Calculated properties

MgAs2 [#98]; HSE06+SOC; undoped conductivity σ divided by scattering time τ at 900 K 0.00036 ×10¹⁸ per Ω m s
stannite SnBeCu2S4; r2SCAN+SOC (remark: The undoped crystal's own electrons and holes change the coefficient by 10 μV/K or more up to 10¹⁹ per cm³ at 600 K and up to 10²⁰ at 900 K, and the second set's often at heavier doping and lower temperature too. Those values, of which some even have their sign reversed, hang on the gap, and on giving electrons and holes the same relaxation time. r2SCAN usually makes a gap too narrow. HSE06 gives these bands a gap of 1.16 eV); undoped conductivity σ divided by scattering time τ at 300 K 0.0024 ×10¹⁸ per Ω m s; undoped conductivity σ divided by scattering time τ at 600 K 0.18 ×10¹⁸ per Ω m s; undoped conductivity σ divided by scattering time τ at 900 K 1.1 ×10¹⁸ per Ω m s
Mg2BaSb2 [#164]; r2SCAN+SOC (remark: The undoped crystal's own electrons and holes change the coefficient by 10 μV/K or more up to 10¹⁸ per cm³ at 900 K, and the second set's often at heavier doping and lower temperature too. Those values hang on the gap, and on giving electrons and holes the same relaxation time. r2SCAN usually makes a gap too narrow. HSE06 gives these bands a gap of 1.14 eV); undoped conductivity σ divided by scattering time τ at 600 K 0.00052 ×10¹⁸ per Ω m s; undoped conductivity σ divided by scattering time τ at 900 K 0.024 ×10¹⁸ per Ω m s
TiS3 [#11]; r2SCAN+SOC (remark: The undoped crystal's own electrons and holes change the coefficient by 10 μV/K or more up to 10¹⁹ per cm³ at 600 K and up to 10¹⁹ at 900 K, and the second set's often at heavier doping and lower temperature too. Those values hang on the gap, and on giving electrons and holes the same relaxation time. r2SCAN usually makes a gap too narrow. HSE06 gives these bands a gap of 1.08 eV); smallest principal value of intrinsic σ/τ at 300 K 3e-05 ×10¹⁸ per Ω m s; smallest principal value of intrinsic σ/τ at 600 K 0.0075 ×10¹⁸ per Ω m s; smallest principal value of intrinsic σ/τ at 900 K 0.055 ×10¹⁸ per Ω m s
Ag3SeO3F3 [R3]; r2SCAN+SOC (remark: The undoped crystal's own electrons and holes change the coefficient by 10 μV/K or more up to 10²¹ per cm³ at 300 K, up to 10²¹ at 600 K and up to 10²¹ at 900 K, and the second set's often at heavier doping and lower temperature too. Those values, of which some even have their sign reversed, hang on the overlap, and on giving electrons and holes the same relaxation time. r2SCAN can close a real gap. HSE06 gives these bands a gap of 0.95 eV; The holes are so heavy that they may hop rather than move in bands, which the calculation assumes); undoped conductivity σ divided by scattering time τ at 300 K 5.2 ×10¹⁸ per Ω m s; undoped conductivity σ divided by scattering time τ at 600 K 9.4 ×10¹⁸ per Ω m s; undoped conductivity σ divided by scattering time τ at 900 K 14 ×10¹⁸ per Ω m s
Bi2ZnBa2 [#72]; r2SCAN+SOC (remark: The undoped crystal's own electrons and holes change the coefficient by 10 μV/K or more up to 10²⁰ per cm³ at 300 K, up to 10²⁰ at 600 K and up to 10²⁰ at 900 K, and the second set's often at heavier doping and lower temperature too. Those values hang on the overlap, and on giving electrons and holes the same relaxation time. r2SCAN can close a real gap. HSE06 gives these bands no gap); intrinsic electrical conductivity in the a direction divided by the relaxation time at 300 K 5.6 ×10¹⁸ per Ω m s; intrinsic electrical conductivity in the a direction divided by the relaxation time at 600 K 8.2 ×10¹⁸ per Ω m s; intrinsic electrical conductivity in the a direction divided by the relaxation time at 900 K 12 ×10¹⁸ per Ω m s; σ_bb/τ at zero doping and T = 300 K 8.2 ×10¹⁸ per Ω m s; σ_bb/τ at zero doping and T = 600 K 11 ×10¹⁸ per Ω m s; σ_bb/τ at zero doping and T = 900 K 14 ×10¹⁸ per Ω m s
Ag2AsPSe4 [P1]; r2SCAN+SOC; undoped electrical conductivity over relaxation time along the best-conducting direction at 900 K 0.00083 ×10¹⁸ per Ω m s; relaxation-time-normalized conductivity at 900 K (undoped, second-highest principal value) 0.00070 ×10¹⁸ per Ω m s; smallest principal value of intrinsic σ/τ at 900 K 0.00044 ×10¹⁸ per Ω m s
Ag3AsS4 [#31]; r2SCAN+SOC (remark: The undoped crystal's own electrons and holes change the coefficient by 10 μV/K or more up to 10¹⁹ per cm³ at 900 K, and the second set's often at heavier doping and lower temperature too. Those values hang on the gap, and on giving electrons and holes the same relaxation time. r2SCAN usually makes a gap too narrow. HSE06 gives these bands a gap of 1.56 eV); intrinsic electrical conductivity in the a direction divided by the relaxation time at 600 K 0.0021 ×10¹⁸ per Ω m s; intrinsic electrical conductivity in the a direction divided by the relaxation time at 900 K 0.057 ×10¹⁸ per Ω m s; σ_bb/τ at zero doping and T = 600 K 0.0018 ×10¹⁸ per Ω m s; σ_bb/τ at zero doping and T = 900 K 0.047 ×10¹⁸ per Ω m s; σ_cc/τ at zero doping and T = 600 K 0.0014 ×10¹⁸ per Ω m s; σ_cc/τ at zero doping and T = 900 K 0.038 ×10¹⁸ per Ω m s
PdCuRbSe5 [#11]; r2SCAN+SOC (remark: The undoped crystal's own electrons and holes change the coefficient by 10 μV/K or more up to 10¹⁸ per cm³ at 900 K, and the second set's often at heavier doping and lower temperature too. Those values hang on the gap, and on giving electrons and holes the same relaxation time. r2SCAN usually makes a gap too narrow. HSE06 gives these bands a gap of 1.75 eV); undoped electrical conductivity over relaxation time along the best-conducting direction at 600 K 0.00025 ×10¹⁸ per Ω m s; undoped electrical conductivity over relaxation time along the best-conducting direction at 900 K 0.015 ×10¹⁸ per Ω m s; relaxation-time-normalized conductivity at 600 K (undoped, second-highest principal value) 0.00019 ×10¹⁸ per Ω m s; relaxation-time-normalized conductivity at 900 K (undoped, second-highest principal value) 0.011 ×10¹⁸ per Ω m s; smallest principal value of intrinsic σ/τ at 600 K 9.3e-05 ×10¹⁸ per Ω m s; smallest principal value of intrinsic σ/τ at 900 K 0.0054 ×10¹⁸ per Ω m s
CdHg2Te3 [#9]; HSE06+SOC; undoped electrical conductivity over relaxation time along the best-conducting direction at 300 K 0.030 ×10¹⁸ per Ω m s; undoped electrical conductivity over relaxation time along the best-conducting direction at 600 K 0.36 ×10¹⁸ per Ω m s; undoped electrical conductivity over relaxation time along the best-conducting direction at 900 K 0.98 ×10¹⁸ per Ω m s; relaxation-time-normalized conductivity at 300 K (undoped, second-highest principal value) 0.030 ×10¹⁸ per Ω m s; relaxation-time-normalized conductivity at 600 K (undoped, second-highest principal value) 0.35 ×10¹⁸ per Ω m s; relaxation-time-normalized conductivity at 900 K (undoped, second-highest principal value) 0.97 ×10¹⁸ per Ω m s
SnNb3S6 [P63/mcm]; r2SCAN+SOC (remark: The undoped crystal's own electrons and holes change the coefficient by 10 μV/K or more up to 10²¹ per cm³ at 300 K, up to 10²¹ at 600 K and up to 10²¹ at 900 K, and the second set's often at heavier doping and lower temperature too. Those values hang on the overlap, and on giving electrons and holes the same relaxation time. r2SCAN can close a real gap. HSE06 gives these bands no gap); intrinsic electrical conductivity in the a direction divided by the relaxation time at 300 K 150 ×10¹⁸ per Ω m s; intrinsic electrical conductivity in the a direction divided by the relaxation time at 600 K 150 ×10¹⁸ per Ω m s; intrinsic electrical conductivity in the a direction divided by the relaxation time at 900 K 140 ×10¹⁸ per Ω m s; σ_cc/τ at zero doping and T = 300 K 4.8 ×10¹⁸ per Ω m s; σ_cc/τ at zero doping and T = 600 K 6.1 ×10¹⁸ per Ω m s; σ_cc/τ at zero doping and T = 900 K 7.5 ×10¹⁸ per Ω m s
YBa2GeS5 [#36]; r2SCAN+SOC (remark: The undoped crystal's own electrons and holes change the coefficient by 10 μV/K or more up to 10²¹ per cm³ at 300 K, up to 10²¹ at 600 K and up to 10²¹ at 900 K, and the second set's often at heavier doping and lower temperature too. Those values, of which some even have their sign reversed, hang on the overlap, and on giving electrons and holes the same relaxation time. r2SCAN can close a real gap. HSE06 gives these bands no gap); intrinsic electrical conductivity in the a direction divided by the relaxation time at 300 K 340 ×10¹⁸ per Ω m s; intrinsic electrical conductivity in the a direction divided by the relaxation time at 600 K 340 ×10¹⁸ per Ω m s; intrinsic electrical conductivity in the a direction divided by the relaxation time at 900 K 340 ×10¹⁸ per Ω m s; σ_bb/τ at zero doping and T = 300 K 0.19 ×10¹⁸ per Ω m s; σ_bb/τ at zero doping and T = 600 K 0.19 ×10¹⁸ per Ω m s; σ_bb/τ at zero doping and T = 900 K 0.19 ×10¹⁸ per Ω m s
2H-MoSe2; HSE06+SOC; undoped conductivity σ divided by scattering time τ at 900 K 0.0024 ×10¹⁸ per Ω m s
HoSF [#129]; r2SCAN+SOC; intrinsic electrical conductivity in the a direction divided by the relaxation time at 900 K 0.00027 ×10¹⁸ per Ω m s; σ_cc/τ at zero doping and T = 900 K 7e-05 ×10¹⁸ per Ω m s
PtCuAsS2 [#36]; r2SCAN+SOC (remark: The undoped crystal's own electrons and holes change the coefficient by 10 μV/K or more up to 10²⁰ per cm³ at 300 K, up to 10²⁰ at 600 K and up to 10²¹ at 900 K, and the second set's often at heavier doping and lower temperature too. Those values, of which some even have their sign reversed, hang on the overlap, and on giving electrons and holes the same relaxation time. r2SCAN can close a real gap. HSE06 gives these bands a gap of 0.43 eV); undoped conductivity σ divided by scattering time τ at 300 K 5.3 ×10¹⁸ per Ω m s; undoped conductivity σ divided by scattering time τ at 600 K 7.9 ×10¹⁸ per Ω m s; undoped conductivity σ divided by scattering time τ at 900 K 12 ×10¹⁸ per Ω m s
BaSr2Bi2 [P-3m1]; HSE06+SOC; undoped conductivity σ divided by scattering time τ at 600 K 0.00018 ×10¹⁸ per Ω m s; undoped conductivity σ divided by scattering time τ at 900 K 0.010 ×10¹⁸ per Ω m s